Calculated properties

* SrSn2Se3 (Immm), (001) surface, ending in SnSe over SrSe, from the bulk band edges: r²SCAN+rVV10 surface ionization energy 5.23 eV